DFT results

[r2SCAN+rVV10] CuTa2S6 (space group C2/m): number of 3d electrons per copper atom in filled states = 9.5, DOS-weighted average of E − EF over occupied Cu 3d states = -3.73 eV, number of 5d electrons per tantalum atom in filled states = 3.6, number of 3p electrons per sulfur atom in filled states = 4.5, DOS-weighted average of E − EF over occupied S 3p states = -3.45 eV
[MEAM (force field)] Ni3Ti-type Pt3Ti, biaxially strained by -1% in the (0001) plane: E_strain = 3.934 meV per atom, ⟨σ∥⟩ (tension positive) = -4.185 GPa
[r2SCAN+rVV10] FrPaTe3 (space group Pm-3m): VB1–VB2 splitting = 0.00 eV
[r2SCAN+rVV10] Sc2C(0001)/Ga3PO7(11-20), lattice match 2: shortest interatomic distance across the interface = 2.08 angstrom
[Boltzmann equation in the hybrid HSE06] Hg3BeS4 (space group I-42m): relative weight of the Wigner coherence term in κ_lat at 300 K (BTE with the HSE06 hybrid functional) = 14.65 %, highest-to-lowest directional ratio of lattice thermal conductivity κl at 300 K obtained by solving the BTE with HSE06 = 1.16, smallest eigenvalue of κ_lat (HSE06, phonon BTE, T = 300 K) = 1.08 W/m·K, average phonon linewidth-to-frequency ratio at 300 K from the Boltzmann transport equation with HSE06 = 5.30 %, HSE06 lattice thermal conductivity κ_lat at 300 K, averaged over x, y and z = 1.2 W/m·K
[r2SCAN+U] Co2O7Pt2 (space group Fd-3m): reflectivity for light of wavelength 450 nm = 18 %, reflectivity for light of wavelength 550 nm = 13 %, reflectivity for light of wavelength 633 nm = 14 %, reflectivity for light of wavelength 650 nm = 16 %
[r2SCAN meta-GGA] Mg2S3SeZn2 (space group Cmm2): highest Γ-point phonon frequency of the simulation cell = 347.0 cm⁻¹
[r2SCAN meta-GGA] MnCoPt6 (space group C2/m): size of the spin moment per manganese atom with spin-orbit interaction included = 4.03 μB, size of the spin moment per cobalt atom with spin-orbit interaction included = 2.29 μB, size of the spin moment per platinum atom with spin-orbit interaction included = 0.26 μB, net spin moment with SOC = 7.72 μB per formula unit
[r2SCAN+rVV10] FeS5Y2 (space group P21/c): largest site-resolved magnetic moment = 2.95 μB, Js = 0.00 T, energy by which FM order is favored over the best competing order = -321 meV per magnetic atom
[HSE06+SOC] CaPdSeO6 (space group P312), electrons: Seebeck coefficient α for a doping density of 1e+18/cm³ at 600 K = -790 uV/K, Seebeck coefficient α for a doping density of 1e+19/cm³ at 600 K = -592 uV/K, Seebeck coefficient α for a doping density of 1e+20/cm³ at 600 K = -394 uV/K, Seebeck coefficient α for a doping density of 1e+21/cm³ at 600 K = -201 uV/K
[r2SCAN+U] CaMg14NiO16 (space group Pmmm), at 600 K: cubic anharmonic force as a percentage of the harmonic force at classical thermal displacements = 18, four-phonon percentage of the total scattering rate of heat-carrying phonons = 8
[HSE06 hybrid DFT] Cu2CdSiTeSe3 (space group Cm), (110) surface, ending in half a plane of Cd over Te, from the bulk band edges: CBM depth below vacuum = 3.80 eV
[r2SCAN meta-GGA] GeNbO4 (space group P1): volume per atom = 11.8 Å3/atom
[PBEsol+DMFT] C3Mo2Ti2 (space group C2/m): long-time d-shell moment in the paramagnet (maximum over sites) = 0.057 μB, maximum instantaneous local moment of a d shell = 1.736 μB, quasiparticle mass enhancement = 1.093
[r2SCAN meta-GGA] Ga2S4Sc (space group R-3m): Allen-Dynes logarithmic average frequency ωln calculated with the r2SCAN functional = 17.2 meV, clean-limit London penetration depth (r2SCAN) = 101 nm, r2SCAN superconducting coherence length in the clean limit = 142 nm, superconducting gap variation over the Fermi surface (r2SCAN) = 45 %, λep⟨(ħω)²⟩ with the r²SCAN functional = 290 meV²
[rev-vdW-DF2] CrGeTe3 (space group R-3): interlayer sliding barrier = 2.18 meV/Å², sliding barrier ΔE_slide (larger value if there are two inequivalent gaps) = 2.18 meV/Å²
[r2SCAN+rVV10 with HSE06 band edges] monolayer BiOI/TiN(100) (remark: this method failed a lab check: a barrier's change between two contacts, against spectra): φBp = 2.84 eV
[PET-MAD-S 1.6 (machine-learned potential)] Cs2Cd2SnTe4 (space group C2/m): heat of formation = -0.81 eV per atom
[r2SCAN+rVV10] As4Si2Sr3 (space group C2/c), (001) surface, Si termination above As, from the bulk band edges: surface ionization potential = 4.24 eV
[r2SCAN meta-GGA] Mn4S3Se2 (space group C2/m): volume per atom = 18.9 Å3/atom
[r2SCAN meta-GGA] Hf3TaBe4Ge4 (space group P-3m1): density ρ = 10.09 g/cm^3, energy relative to the most stable decomposition products = 68 meV per atom, cohesive energy = 5.26 eV per atom, total density of states (TDOS) at EF = 0.23 per eV per atom
[r2SCAN meta-GGA] GaGe7Hf4 (space group I-4m2): density of states at the Fermi level = 0.23 per eV per atom
[r2SCAN meta-GGA] YMg4Ir (space group Pmma): lightness in the CIE L*a*b* color space = 80, a* value = 3, CIELAB b* (+ yellow, − blue) = 7, CIELAB chroma C* = 8
[r2SCAN meta-GGA] HfIrMgRh (space group F-43m), (100) surface, RhIr termination above MgHf: workfunction = 4.30 eV